First-principles data

Ir4 Sb4 Se3 Te1 [R3, no. 146]; HSE06; calculated electronic band gap 1.67 eV
Ba2 C3 [C2/m, no. 12]; r²SCAN; calculated electronic band gap 0.73 eV
K3Ba2OsO6 [C2/m]; HSE06; calculated electronic band gap 2.75 eV
MoCo2Pt [I-4m2]; r²SCAN; calculated electronic band gap 0.00 eV
In1 Sb1 Te6 Y2 [Cm, no. 8], on the lattice of Bi2InSbTe6; r2SCAN+D3(BJ); calculated electronic band gap 0.48 eV
Ca11 O18 S1 Si4 [I4/mmm, no. 139]; HSE06; calculated electronic band gap 5.03 eV
Ca1 O4 Ru1 [I4_1/a, no. 88], +0.5% biaxial strain in the (001) plane; HSE06; calculated electronic band gap 2.05 eV
Ag2 Al2 S3 Te1 [C2, no. 5]; SCAN; calculated electronic band gap 1.99 eV
chalcopyrite AgGaS2 [I-42d], +3% biaxial strain in the (110) plane; optB88-vdW; calculated electronic band gap 0.91 eV; vs measured: unstrained AgGaS2 (I-42d): band gap = 2.62 eV (298 K)
LaYNiCu [Amm2]; v2-sregTM; calculated electronic band gap 0.00 eV
N3 Ta1 V1 Zr1 [P3, no. 143]; PBEsol; calculated electronic band gap 0.00 eV
SnTe0.1S0.9 [Pnma, no. 62], random solid solution; HSE06; calculated electronic band gap 1.15 eV